DFT results

Crystal, Symmetry, Theory, Result
tetragonal Mn4CoB2Si, I4/mcm, DFT-PBE, cell volume 321.9 Å³; number of atoms in the cell 32
monoclinic Ti2FeCoSi (titanium iron cobalt silicide), Cm, DFT-r2SCAN, cell volume (Z = 22) 1438 Å³; volume per atom 13.07 Å³